Computed values

CaAlO4B(110) surface (#37), outermost layer Ca, subsurface O and B | r2SCAN | height of occupied surface states above the valence-band maximum (VBM): 0.24 eV | bulk CBM minus lowest unoccupied surface-state energy: 0.38 eV | tensile surface stress τ averaged over in-plane directions: 0.1 N/m
Fe4Pd15Sb (P4/mmm) | r2SCAN | main component V_zz of the EFG tensor at Sb: 2.92 ×10²¹ V/m² | antimony electric field gradient (EFG) asymmetry parameter: 0.00 | absolute value of eQV_zz/h at the antimony nucleus: 38.3 MHz | highest nuclear quadrupole resonance frequency of antimony: 11.5 MHz
Hg3CdS4 (#221) | r2SCAN | D_calc: 8.342 g/cc | average nearest-neighbor distance ⟨d_NN⟩: 2.757 angstrom | a: 5.514 angstrom | average nearest-neighbor distance around Cd (CN = 6): 2.757 angstrom | average nearest-neighbor distance around Hg (CN = 6): 2.757 angstrom
Sn2InSr2 (#128) | r2SCAN | orbital-resolved DOS at E_F for Sr 4d (eV⁻¹ per Sr atom): 0.20 | orbital-resolved DOS at E_F for In 5s (eV⁻¹ per In atom): 0.11 | orbital-resolved DOS at E_F for In 5p (eV⁻¹ per In atom): 0.22 | orbital-resolved DOS at E_F for Sn 5s (eV⁻¹ per Sn atom): 0.040 | orbital-resolved DOS at E_F for Sn 5p (eV⁻¹ per Sn atom): 0.19
platinum sesquisulfide (#166) | r2SCAN+SOC (remark: The undoped crystal's own electrons and holes change the coefficient by 10 μV/K or more up to 10²¹ per cm³ at 300 K, up to 10²¹ at 600 K and up to 10²¹ at 900 K, and the second set's often at heavier doping and lower temperature too. Those values hang on the overlap, and on giving electrons and holes the same relaxation time. r2SCAN can close a real gap. HSE06 gives these bands no gap) | undoped Seebeck coefficient at room temperature: 9 uV/K | undoped Seebeck coefficient at 600 K: 18 uV/K | undoped Seebeck coefficient at 900 K: 26 uV/K
CaSrAs2 (#189) | r2SCAN+rVV10 | DOS(E_F): 0.021 per eV per atom
Pd2SrSb2 (#11) | r2SCAN | wavelength at the reflectance minimum: 460 nm | reflectance at the dip: 21 %
In2AgY (#123) | r2SCAN | ħω_p: 5.80 eV | rms electron group velocity at E_F: 7.22 ×10⁵ m/s | product of resistivity and mean free path: 11.4 ×10⁻¹⁶ Ω m² | plasma frequency along the direction where it is lowest: 5.20 eV | largest principal plasma frequency: 6.08 eV | resistivity–mean free path product along the best axis: 10.4 ×10⁻¹⁶ Ω m²